[r2SCAN meta-GGA] Ce1 O3 Ra1 (Imma): mean Bader charge (Ra) = 1.61 e, mean Bader charge (Ce) = 2.31 e, mean Bader charge (O) = -1.31 e